Calculated properties

| compound | space group | functional | result |
|---|---|---|---|
| triclinic WSb2F | P-1 | r2SCAN+rVV10 | conventional cell volume 1810 Å³; number of atoms in the cell 80 |
| tetragonal Pt2Pd2SiGe | P4mm | r²SCAN | cell volume V 93.11 Å³; number of formula units Z 1 |
| orthorhombic Ta2VSi6 | C222 | GGA-PBEsol | unit cell volume 247.8 Å³; number of atoms in the cell 18 |
| orthorhombic K2GeClBr3 | Immm | r²SCAN | unit cell volume (Z = 2) 467.4 Å³ |